Computed values

According to r2SCAN+SOC, SrAuSi (P63/mmc) has a volume of the unit cell (6 atoms) of 146.6 Å³ and a volume per atom of 24.43 Å³.